[GGA-PBEsol] ZrNi2Si2 in Fmmm: cell volume V = 268.4 Å³, number of formula units Z = 4
[GGA-PBEsol] Sc2GeN in P6_3/mmc, No. 194: cell volume V (8 atoms) = 119.9 Å³
[r²SCAN] BaZnIn in P6_3/mmc, No. 194: cell volume V = 193.3 Å³, number of atoms in the cell = 6
[HSE] Ba2AgCuS4 in P4/mmm, No. 123: cell volume V (8 atoms) = 201.3 Å³
[GGA-PBEsol] Hf3Zn2In in P4/mmm, No. 123: cell volume V (6 atoms) = 110.7 Å³, volume per atom = 18.46 Å³
[r²SCAN] MgSiN2 (magnesium silicon nitride) in P-4m2, No. 115: cell volume V = 41.92 Å³, number of formula units Z = 1, volume per atom = 10.48 Å³
[HSE] Sc3SiO in Pm-3m, No. 221: cell volume V (Z = 1) = 79.24 Å³
[r2SCAN+rVV10] sulvanite-type copper tantalum telluride: cell volume V = 205.6 Å³, number of atoms in the cell = 8
[r²SCAN] Ba8Cu2Ag in C2/m: cell volume V = 1145 Å³, number of atoms in the cell = 22
[HSE] Zr6AlAs2 in P-62m, No. 189: cell volume V (Z = 1) = 181.5 Å³
[r²SCAN] Sc9Ni5Ge8 in Immm, No. 71: cell volume V = 742.3 Å³, number of formula units Z = 2
[HSE12s] SrZn2O3 in Cmmm: cell volume V = 166.0 Å³, number of atoms in the cell = 12, volume per atom = 13.84 Å³
[optB88-vdW] LiO2 in Immm: cell volume V (Z = 4) = 111.8 Å³
[r2SCAN+D4] Ta2Nb11Te26 in C2/c, No. 15: cell volume V (Z = 4) = 4533 Å³
[GGA-PBEsol] Nb2WVSe8 in Cmmm, No. 65: cell volume V (Z = 2) = 516.7 Å³
[rSCAN] Pb4CdS3Se2 in I4/mmm, No. 139: cell volume V = 534.3 Å³, number of atoms in the cell = 20
[r²SCAN] Mn2RuZnN in P4/mmm: cell volume V (5 atoms) = 61.30 Å³
[r²SCAN] Ti2NbH2 in I4/mmm, No. 139: cell volume V (10 atoms) = 112.4 Å³, volume per atom = 11.24 Å³
[PET-OMat-S (machine-learned potential)] Fe2Si in P-3m1: cell volume V = 63.95 Å³, number of formula units Z = 2
[r²SCAN] Rb3VO(CO3)(O2)2 in Cm, No. 8: cell volume V = 430.8 Å³, number of formula units Z = 2
[GGA-PBEsol] SrCu2O4 in I41/a: cell volume V = 334.1 Å³, number of atoms in the cell = 28
[GGA-PBEsol] TiNiCuAl in F-43m: cell volume V (Z = 4) = 204.1 Å³, volume per atom = 12.76 Å³
[GGA-PBEsol] InGaO2 in P6_3/mmc, No. 194: cell volume V = 101.5 Å³, number of formula units Z = 2, volume per atom = 12.68 Å³
[MACE-MPA-0 (machine-learned potential)] Sc3Zr in Pm-3m: cell volume V (4 atoms) = 95.25 Å³